Computed values

Formula  Symmetry  Functional  Result
Ca1 In1 Sr1 Te4 Y1  P2/m  DFT-r2SCAN  ρ 5.04 g/cm³; decomposition energy (negative if stable) 24 meV per atom; cohesive energy E$_c$ 3.99 eV per atom
Ni2 O6 Sb1 Tl1  R3  r2SCAN+U  ρ 7.83 g/cm³; decomposition energy (negative if stable) 10 meV per atom